First-principles data

C$_{17}$H$_{15}$N$_3$O$_4$S (P$\bar{1}$) by r2SCAN+rVV10 -> shortest C–H distance 1.08 Å, shortest O–N distance 1.23 Å, shortest C–N distance 1.31 Å, shortest C–C distance 1.34 Å, shortest O–S distance 1.43 Å
Ta$_4$FeSi (P4/mcc) by r²SCAN -> shortest Fe–Fe distance 2.47 Å, shortest Si–Si distance 2.47 Å, shortest Ta–Fe distance 2.60 Å
CaCrZr2N4 (Cmcm) by r²SCAN -> shortest Cr–N distance 1.87 Å, shortest Zr–N distance 2.12 Å, shortest Ca–N distance 2.53 Å
ScMg$_2$Ga$_3$ (P4/mmm) by r²SCAN -> shortest Mg–Ga distance 2.89 Å, shortest Sc–Ga distance 2.92 Å
C7H11MnN2O4P (P21) by r2SCAN+rVV10 -> shortest H–O distance 0.98 Å, shortest N–H distance 1.02 Å, shortest H–C distance 1.08 Å, shortest N–C distance 1.34 Å, shortest P–O distance 1.52 Å, shortest Mn–O distance 2.08 Å
V2Ir2GeSi (Pm) by r²SCAN -> shortest V–Ir distance 2.44 Å, shortest Ir–Si distance 2.46 Å, shortest Ir–Ge distance 2.50 Å
Sr2ZnSbP (Cmc21) by r2SCAN+rVV10 -> shortest Zn–P distance 2.33 Å, shortest Zn–Sb distance 2.62 Å, shortest Sr–P distance 3.11 Å
W$_4$Pt$_5$Cu (P4/mmm) by r²SCAN -> shortest Pt–Cu distance 2.68 Å, shortest Pt–Pt distance 2.73 Å, shortest W–Pt distance 2.73 Å, shortest W–W distance 2.73 Å